Computed values

HfCu5Au6 (Immm) was studied in r2SCAN, where its mean Bader charge on hafnium atoms equals 1.93 e, its mean Bader charge on copper atoms equals 0.31 e and its mean Bader charge on gold atoms equals -0.58 e.
Within r2SCAN, DyFe4B (P6/mmm) is found to have a K_0 of 153 GPa.
P-type transport in RbLiMoO4 (Cc) was studied in HSE06 + SOC (remark: The holes are so heavy that they may hop rather than move in bands, which the calculation assumes), where its Seebeck coefficient (1e+18 cm⁻³ doping, 600 K) equals 821 μV K⁻¹, its Seebeck coefficient (1e+19 cm⁻³ doping, 600 K) equals 623 μV K⁻¹, its Seebeck coefficient (1e+20 cm⁻³ doping, 600 K) equals 424 μV K⁻¹ and its Seebeck coefficient (1e+21 cm⁻³ doping, 600 K) equals 228 μV K⁻¹.
Within r²SCAN+rVV10, C10H3Cl6NO (P21) is found to have a mean Bader charge on carbon atoms of 0.28 e, a mean Bader charge on hydrogen atoms of 0.28 e, a mean Bader charge on oxygen atoms of -1.18 e, a mean Bader charge on nitrogen atoms of -1.34 e and a mean Bader charge on chlorine atoms of -0.19 e.
Within r²SCAN+rVV10, CsNa3Pb4Br12 (Im-3) is found to have a zz component of the Cs electric-field-gradient tensor in its principal axis system of 0.00 ×10²¹ V/m², a zz component of the Na electric-field-gradient tensor in its principal axis system of 1.50 ×10²¹ V/m², an asymmetry parameter of the electric field gradient at Na of 0.15, an abs(C_Q) for Na of 3.77 MHz, a position of the highest-frequency peak in the sodium NQR spectrum of 1.89 MHz and a zz component of the Pb electric-field-gradient tensor in its principal axis system of 0.151 ×10²¹ V/m².
Within r2SCAN, La4N2S3 (Pnnm) is found to have a zz component of the N electric-field-gradient tensor in its principal axis system of 0.86 ×10²¹ V/m², an asymmetry parameter of the electric field gradient at N of 0.13, an abs(C_Q) for N of 0.425 MHz and a position of the highest-frequency peak in the nitrogen NQR spectrum of 0.333 MHz.
Pb2CdSe2Te (P3m1) was studied in r2SCAN, where its frequency of the lowest Γ-point optical mode (negative values denote imaginary frequencies) equals 40.99 1/cm.
PdScAlTe5 (P3m1) was studied in r²SCAN+rVV10, where its density equals 5.83 g/cm3, its ΔE vs. competing phases equals 49 meV per atom and its cohesive energy E_c equals 3.81 eV/atom.
Within r2SCAN, Ba2NF (R-3m) is found to have a √⟨u²⟩ per Cartesian component for Ba at 0 K of 0.041 Å, a √⟨u²⟩ per Cartesian component for N at 0 K of 0.078 Å and a √⟨u²⟩ per Cartesian component for F at 0 K of 0.083 Å.
SrCu4Ag (F-43m) (on the lattice of SrPd4Ag) was studied in WC, where its calculated band gap E_g equals 0.0 eV.
Within r²SCAN with HSE06's opening, amorphous SiO2/largely crystalline HfO2 with a mixed oxide layer of 75% Zr and 25% B (remark: a learned potential made the glass) is found to have a calculated slab bandgap of 5.074 eV.
Ga4PBi3 (R3m) was studied in PET-MAD-S 1.6 (machine-learned potential), where its V/N equals 29 Å^3/atom.
Within r²SCAN+rVV10, PaHSeBr (R3m) is found to have a CIE L* of 54, a color coordinate a* of 0.00, a CIE b* of -8 and a CIELAB chroma of 8.
The carbon–vacancy complex (C_{Al}–Va_{Al}) in sapphire (Al2O3) was studied in HSE06 (remark: v_Al can rearrange into a lower defect), where its E_bind (energy released on pairing) for C_{Al}^• + Va_{Al}^× → (C_{Al}–Va_{Al})^• equals 1.59 eV, its E_bind (energy released on pairing) for C_{Al}^• + Va_{Al}′ → (C_{Al}–Va_{Al})^× equals 2.00 eV, its E_bind (energy released on pairing) for C_{Al}^• + Va_{Al}′′ → (C_{Al}–Va_{Al})′ equals 2.23 eV and its E_bind (energy released on pairing) for C_{Al}^• + Va_{Al}′′′ → (C_{Al}–Va_{Al})′′ equals 2.41 eV.
Within r2SCAN, Ca2BN2Cl (Pnma) (at 300 K) is found to have a κ_L along a of 3.0 W/m·K, a κ_ph ∥ b of 6.0 W/m·K and a lattice thermal conductivity along [001] of 2.9 W/m·K.
RbLiH2Br4 (I222) was studied in HSE06, where its V/N equals 29 Å^3/atom.
Within r²SCAN+rVV10, Li3CuO3 (P4_2/mnm) is found to have a V/N of 9 Å^3/atom.
Within HSE06, the (001) surface of CrPdAs (Pnma) (15.1 Å film) is found to have a work function Φ of 4.6 eV.
Within r²SCAN shifted to the HSE06 gap, BaCa2OsO6(O2) (P-1) is found to have a zero-frequency electronic refractive index of 2.60, an ε_inf of 6.75, a n(589 nm) of 3.13, a long-wavelength birefringence of 0.127, a birefringence Δn at 589 nm of 0.604 and an absorption threshold for vertical transitions at α = 1 μm⁻¹ of 1.28 eV.
SiB6 (Pm-3m) was studied in HSEsol (remark: from a calculation that gave no moduli), where its elastic tensor component C11 equals 444 GPa, its elastic tensor component C12 equals 21.9 GPa, its elastic tensor component C13 equals 21.9 GPa, its elastic tensor component C33 equals 444 GPa, its elastic tensor component C44 equals -12.3 GPa and its elastic tensor component C66 equals -12.3 GPa.
Zn2MnNbO6 (P1) was studied in r²SCAN+U, where its average electron effective mass equals 1.20 mₑ.
Within TASK, the (100) surface of ZrPd6Au2 (C2/m) (16.8 Å film) is found to have a near-Fermi-level density of states (DOS, window half-width ≈ 0.2 eV) of 0.420 states/eV per atom.
MgZrRh (P4/nmm) was studied in r2SCAN, where its Im ε_inter at ħω = 3 eV equals 17 and its Im ε_inter at ħω = 5 eV equals 8.2.
Within r2SCAN, cubic CaF2 is found to have a mean Ca on-site force constant of 141 N/m and a mean F on-site force constant of 91 N/m.